PBEsol+SOC gives Mn substituting for Y in fergusonite YNbO4 [C2/c] (1 in 4) a calculated largest E$_{g}$ near the Fermi energy of 0.801 eV and a calculated electronic gap between occupied and empty levels of 0.801 eV. In experiments on undoped YNbO4 (C2/c), the optical gap is 4.3 eV (luminescence excitation spectrum).

HSE06 with spin–orbit coupling gives electron carriers in TiZnBi$_{2}$O$_{6}$ [Cm] a highest power factor normalised by the relaxation time at 600 K with a Seebeck coefficient of magnitude no less than 100 microvolts per K of 8.5 ×10¹⁰ W/(m K² s) and a highest power factor normalised by the relaxation time at 900 K with a Seebeck coefficient of magnitude no less than 100 microvolts per K of 18 ×10¹⁰ W/(m K² s).

DFT (r2SCAN) gives neutral antisite zinc on the rhodium sublattice (next to 2 Ir, 8 Rh and 2 Zn) in ZnRh$_{6}$Ir [P4/mmm] (supercell of 32 atoms) a near-Fermi-level density of states (DOS, window half-width ≈ 0.4 eV) of 1.015 states/eV per atom.

LAK predicts that BiIn$_{2}$LaSe$_{4}$ [P2/m] has a V/N of 33.1 Å^3/atom.

DFT (r2SCAN) gives TiNi2Zn [P4/mmm] a V$_{zz}$(Ti) of 0.64 ×10²¹ V/m², an asymmetry parameter η of the Ti EFG tensor of 0.00, a Ti NQCC (absolute value) of 3.82 MHz, a highest pure quadrupole resonance frequency of titanium of 0.819 MHz, a V$_{zz}$(Ni) of -1.17 ×10²¹ V/m² and an asymmetry parameter η of the Ni EFG tensor of 0.00.

r²SCAN with hybrid band edges predicts that amorphous Sc1O1.29N0.14 on 4H-SiC (remark: a learned potential made the glass) has a VBO (barrier for holes) of 1.496 eV.

DFT (r2SCAN) predicts that Ga$_{2}$Sc$_{5}$Te [I4/mcm] has a calculated E$_{gap}$ of 0.00 eV.

PET-OMat-S (machine-learned potential) predicts that ordered RhCd$_{0.5}$Hg$_{1.5}$ [Cmmm] (under uniaxial strain of -3% in the [010] direction) (remark: without LO-TO splitting) has a top zone-centre optical mode of 155 cm-1.